PET-OMat-S (machine-learned potential) gives Cu2InFeSe4 in I-42m a unit-cell volume (Z = 2) of 373.5 Å³.
r2SCAN gives Sr2Ge2Si in #69 a volume of the conventional unit cell of 1100 Å³ and a number of formula units Z of 8.
optB86b-vdW gives LiBi2 in #139 a cell volume V (6 atoms) of 154.0 Å³.
optB88-vdW gives Ca2SnSe3 in P-3m1 a unit cell volume (Z = 1) of 163.5 Å³.
PBE+D3(BJ) predicts that In4Te2SeS in #156 has a cell volume V of 248.2 Å³ and a number of formula units Z of 1.
r2SCAN+rVV10 predicts that ZrPd2Mg in #194 has a conventional cell volume (Z = 2) of 141.5 Å³.
r2SCAN gives Ba3NiO4 in #167 a volume of the conventional unit cell (hexagonal axes) of 883.9 Å³ and a number of atoms in the cell of 48.
r2SCAN gives Hf2Zr2PtCu in #6 a cell volume of 115.9 Å³ and a number of formula units Z of 1.
HSE06 gives Bi2Pd in #12 a unit cell volume of 147.9 Å³ and a number of formula units Z of 2.
r2SCAN gives Mg2Ta2O5 in #2 a conventional cell volume (36 atoms) of 409.0 Å³ and a volume per atom of 11.36 Å³.
r2SCAN+rVV10 predicts that KNaReCl6 in P-31c has a cell volume (18 atoms) of 501.7 Å³ and a volume per atom of 27.87 Å³.
PET-MAD-S 1.6 (machine-learned potential) predicts that fcc elemental silver has a cell volume V (4 atoms) of 69.87 Å³.
vdW-DF-cx gives Sr2AlSbO6 in #87 a cell volume V of 236.5 Å³, a number of formula units Z of 2 and a volume per atom of 11.82 Å³.
r2SCAN predicts that NaCaYH6 in #174 has a volume of the unit cell of 101.9 Å³ and a number of formula units Z of 1.
HSE06 gives rhombohedral iron trifluoride in #167 a unit-cell volume (hexagonal axes, Z = 6) of 334.6 Å³.
rVV10 predicts that Nb2ZnC in #194 has a unit cell volume (Z = 2) of 119.3 Å³ and a volume per atom of 14.91 Å³.
r2SCAN+rVV10 gives Y6PtI10 in #2 a unit cell volume of 626.8 Å³ and a number of formula units Z of 1.
PBEsol predicts that VNbAs2Cl2 in #10 has a unit cell volume (6 atoms) of 114.0 Å³.
r2SCAN+rVV10 gives TaSiAs in #129 a volume of the unit cell of 95.82 Å³ and a number of formula units Z of 2.
r2SCAN+U+rVV10 gives Rb3Tl3CuCl8 in #12 a unit-cell volume of 1012 Å³ and a number of formula units Z of 2.
PET-MAD-S 1.6 (machine-learned potential) predicts that Mo4Cr4CN7 in #156 has a cell volume V (Z = 1) of 145.9 Å³.
PBEsol+U predicts that SrRhO6I in P312 has a conventional cell volume (Z = 1) of 126.0 Å³ and a volume per atom of 13.99 Å³.
r2SCAN predicts that MgGa2SiN4 in #25 has a unit cell volume of 88.44 Å³ and a number of atoms in the cell of 8.
r2SCAN predicts that HfPdGa5 in #123 has a conventional cell volume of 119.9 Å³, a number of formula units Z of 1 and a volume per atom of 17.13 Å³.